Crystal & Symmetry & Case & Theory & Remark & Result & measured \\
\hline
BiSb$_{3}$Se$_{6}$ & #11 & Bi$_\text{Sb}$ defect, Wyckoff 2e, fractional coordinates (0.35, 0.25, 0.93), defect formation energy minimized over allowed chemical potentials & r2SCAN+rVV10 with HSE06 band edges & - & ΔE$_{f}$(q = 0) with the Fermi energy at the VBM -0.06 eV & - \\
LaCu$_{2}$Si$_{2}$ & #139 & - & r²SCAN & - & lowest principal value of ρ$_{e}$-ph at 300 K from r2SCAN with any correction for spin-orbit interaction 12.30 μΩ-cm & - \\
MgZnSe$_{2}$ & #115 & Se$_\text{Zn}$ defect & r2SCAN+rVV10 with HSE06 band edges & - & photoluminescence linewidth at 300 K for recombination of a valence-band hole with the defect in charge state -1 0.60 eV & - \\
LaRhTe & #216 & - & r2SCAN+rVV10 & without LO-TO splitting & highest phonon wavenumber at q = 0 (without LO–TO splitting) 156 cm⁻¹ & - \\
Ga7AlSb8 & F-43m & - & r2SCAN+rVV10 & - & elastic constant C$_{11}$ 88.5 GPa; elastic constant C$_{12}$ 40.0 GPa; elastic constant C$_{44}$ 43.7 GPa & - \\
SnGeTe2 & P21/c & - & r²SCAN & - & volume 32 Å3/atom & - \\
CoAu$_{3}$Cu & #15 & - & PBEsol & not the ground state & ρ 16.12 g/cm³; mean nearest-neighbor separation 2.645 Å; lattice constant a 4.506 Å; b-axis lattice constant 14.69 Å; length of lattice vector c 4.507 Å; β angle of the conventional unit cell 99.94 ° & - \\
Ba$_{3}$Ce$_{2}$UN$_{6}$ & #12 & - & r²SCAN & - & m(Ce) 0.14 μ_B; m(U) 0.71 μ_B & - \\
SrAuAl$_{2}$ & #63 & - & r²SCAN & - & rigidity modulus 37.6 GPa; elastic modulus (E) 92.4 GPa; Poisson ratio 0.23; ρ 6.11 g/cm³; hydrostatic bulk modulus 53.2 GPa; universal elastic anisotropy index 0.62 & - \\
NaSrSCl & #160 & - & PET-OMat-S (machine-learned potential) & - & lowest optical-branch frequency at the BZ center (negative for an imaginary mode) 97.76 cm⁻¹; lattice thermal conductivity at 300 K, averaged over x, y and z 1.988 W m-1 K-1; κ$_{L}$ (⊥ c, 300 K) 2.517 W m-1 K-1; lattice contribution to the c-axis thermal conductivity at 300 K 0.931 W m-1 K-1; average lattice thermal conductivity of the isotopically pure crystal at 300 K 1.996 W m-1 K-1 & - \\
Sr3EuRhO6 & R-3c & - & r²SCAN & - & elastic constant C$_{11}$ 178 GPa; elastic constant C$_{12}$ 74.7 GPa; elastic constant C$_{13}$ 70.6 GPa; elastic constant C$_{33}$ 256 GPa; elastic constant C$_{44}$ 69.5 GPa; elastic constant C$_{14}$ 9.6 GPa & - \\
Ni$_{5}$Pd$_{12}$Pt & #12 & - & r²SCAN & - & net spin moment 0.5 μB/atom & - \\
La2C2SO & Cm & - & r²SCAN & - & mean clamped-ion dielectric constant 4.823; directionally averaged long-wavelength refractive index 2.196 & - \\
HfCuGa & #194 & - & MACE-MPA-0 (machine-learned potential) & - & volume 16 Å3/atom & - \\
Cu2CdSnSe2S2 & C2 & at 300 K & r²SCAN & - & κ$_{L}$ along a 4.2 W m-1 K-1; b-direction phonon thermal conductivity k$_{ph}$ 4.3 W m-1 K-1; κ$_{ph}$ ∥ c 4.6 W m-1 K-1 & - \\
dolomite calcium magnesium carbonate & - & - & HSE06+D3 & of the electrons alone, at long wavelengths & n 1.61; birefringence 0.165 & refractive index 1.64 (dolomite, orientation-averaged, visible, relative to air), size of the birefringence 0.177 (dolomite) \\
CsSiH5 & Imma & - & r²SCAN & - & effective mass of electrons along the crystallographic a axis 0.36 m_e; electron mass parallel to the b-axis 0.45 m_e; electron effective mass along the c axis 0.63 m_e & - \\
C6H8Tl2O4 & P-1 & - & r2SCAN+D3(BJ) & - & volume 11 Å3/atom & - \\
K$_{12}$(AsO$_{5}$)(AsO$_{4}$)$_{3}$ & #1 & - & derived from HSE06, and from the study of self-trapping (r2SCAN+rVV10, with the carrier's self-interaction removed), with any spin-orbit correction & - & calculated E$_{g}$ (incl. any SOC shift) − STH level depth 2.00 eV & - \\
TiNb$_{15}$ & #221 & - & r²SCAN & - & rigidity modulus 24.1 GPa; elastic modulus (E) 69.1 GPa; Poisson ratio 0.43; ρ 8.32 g/cm³; hydrostatic bulk modulus 168 GPa; universal elastic anisotropy index 2.9 & - \\
CaGaAl & #186 & - & r²SCAN & - & optical reflectivity R at 450 nm 61 %; optical reflectivity R at 550 nm 68 %; optical reflectivity R at 633 nm 69 %; optical reflectivity R at 650 nm 68 % & - \\
TiV$_{2}$O$_{4}$ & #227 & - & r2SCAN+U & - & volume 11 Å3/atom & - \\
Ca3La3Pt4 & R-3 & - & r2SCAN+rVV10 & - & volume 26 Å3/atom & - \\
niobium monocarbide & #189 & - & rSCAN & - & D(E) averaged from about 0.4 eV below to about 0.4 eV above E$_{F}$ 0.586 states/eV per atom & - \\